Computed values

| compound | space group | theory | cell volume V [Å³] | number of formula units Z | volume per atom [Å³] |
|---|---|---|---|---|---|
| Mg₃HgS₄ | P3m1 | DFT-PBEsol | 186.1 | 1 | 23.26 |